Computed values

We ran DFT (LDA) on 2H-SiC [P6_3mc, no. 186] (+1.2% uniaxial strain along [0001]) and found that its ΔE vs. the undeformed cell is 2.537 meV per atom and its uniaxial stress σ (positive in tension) is 6.677 GPa.
We ran PET-OMAD-S (machine-learned potential) on LiInO2 [I41/amd] (+1% biaxial strain in the (001) plane) and found that its ΔE vs. the undeformed cell is 1.574 meV per atom and its mean in-plane stress σ∥ (positive = tensile) is 2.228 GPa.
We ran DFT-PBEsol on alpha-Li2O (+1.2% biaxial strain in the (111) plane) and found that its ΔE vs. the undeformed cell is 0.922 meV per atom and its mean in-plane stress σ∥ (positive = tensile) is 2.072 GPa.
When Ga2ScAlO6 [P1, no. 1] (+1.5% biaxial strain in the (100) plane) is calculated with DFT-PBEsol, the ΔE vs. the undeformed cell is 3.108 meV per atom and the mean in-plane stress σ∥ (positive = tensile) is 2.994 GPa.
When zinc blende AlP [F-43m, no. 216] (-1% biaxial strain in the (001) plane) is calculated with GFN1-xTB (tight binding), the ΔE vs. the undeformed cell is 1.368 meV per atom and the mean in-plane stress σ∥ (positive = tensile) is -1.050 GPa.
When BN [F-43m] (-3% uniaxial strain along [110], other dimensions held) is calculated with SevenNet-0 (machine-learned potential), the ΔE vs. the undeformed cell is 12.83 meV per atom and the uniaxial stress σ (positive in tension) is -23.71 GPa.
When CdInAlO4 [R3m, no. 160] (-0.8% biaxial strain in the (11-20) plane) is calculated with MACE-MPA-0+D3(BJ) (machine-learned potential), the ΔE vs. the undeformed cell is 1.174 meV per atom and the mean in-plane stress σ∥ (positive = tensile) is -1.888 GPa.
When Pd [Fm-3m, no. 225] (+2.25% biaxial strain in the (001) plane, other dimensions held) is calculated with GFN1-xTB (tight binding), the ΔE vs. the undeformed cell is 15.29 meV per atom and the mean in-plane stress σ∥ (positive = tensile) is 5.995 GPa.
When Al2NP [R3m, no. 160] (-2.4% biaxial strain in the (0001) plane, other dimensions held) is calculated with vdW-DF-C09, the ΔE vs. the undeformed cell is 13.58 meV per atom and the mean in-plane stress σ∥ (positive = tensile) is -6.399 GPa.
We ran PET-OMAD-S (machine-learned potential) on ZrTi3Si3Ge [Pm, no. 6] (-0.75% biaxial strain in the (010) plane) and found that its ΔE vs. the undeformed cell is 1.452 meV per atom and its mean in-plane stress σ∥ (positive = tensile) is -1.967 GPa.
We ran DFT-PBEsol on La4YLuO9 [Cm, no. 8] (+1% biaxial strain in the (100) plane, other dimensions held) and found that its ΔE vs. the undeformed cell is 2.277 meV per atom and its mean in-plane stress σ∥ (positive = tensile) is 2.694 GPa.
When Ba2TiSnO6 [P4/mmm, no. 123] (+1.6% biaxial strain in the (100) plane) is calculated with rigid-ion Morse (force field), the ΔE vs. the undeformed cell is 5.345 meV per atom and the mean in-plane stress σ∥ (positive = tensile) is 3.871 GPa.